DFT results

r2SCAN+rVV10 run on a-Ge50Se27Te23 (remark: a learned potential made the glass; its conductivities tend to be high) finished: amorphous limit of thermal conductivity (Cahill–Pohl) at 300 K = 0.35 W m-1 K-1, κ_min (Cahill-Pohl, high-T limit) = 0.36 W m-1 K-1, P-wave velocity V_P = 2.79 km/s, shear-wave velocity V_S = 1.57 km/s
HSE12s run on Zr6IrPd (space group I4/mmm) finished: average DOS within approximately ±0.2 eV of the Fermi level = 0.780 states/eV per atom
r²SCAN run on CaInSn4 (space group Cmmm) finished: shortest Sn–Sn bond length = 3.01 Å, minimum indium–tin bond distance d_min = 3.29 Å, minimum calcium–tin bond distance d_min = 3.37 Å
optB86b-vdW run on Hf2Ti2AsSb (space group I4mm) finished: average DOS within approximately ±0.4 eV of the Fermi level = 0.631 states/eV per atom
PBEsol run on ScGeSbTe4 (space group P1), neutral tellurium-site vacancy (next to 1 Ge, 1 Sb and 2 Sc), 28-atom cell, chemical potentials of the pure elements finished: formation energy = 1.5 eV
r2SCAN+rVV10 run on ZrTe5 (space group Cmcm) finished: G = 12.2 GPa, Young modulus = 31.5 GPa, Poisson's ratio ν = 0.29, density = 5.95 g/cm³, bulk modulus = 21.3 GPa, universal anisotropy factor A_U = 12; vs experiment: Young's modulus 110 GPa (orthorhombic, single crystal, 298 K, approximate value, flexural mode, vibrating reed), density 6.102 g/cm³ (X-ray lattice constants)
r²SCAN run on Sr2Ir3PdAs4 (space group P-4m2), Ir-193 Mossbauer data finished: mean isomer shift δ with respect to metallic iridium = -0.14 mm/s
r²SCAN run on Nb4InC2As (space group P-6m2) finished: density of electronic states at ε_F = 0.42 per eV per atom